Compound  Symmetry  Method  Result
RbNi(SeH)Se  No. 11  r2SCAN  unit-cell volume (10 atoms) 249.9 Å³
L10 NiCu  No. 123  MEAM (force field)  unit cell volume (2 atoms) 22.70 Å³; volume per atom 11.35 Å³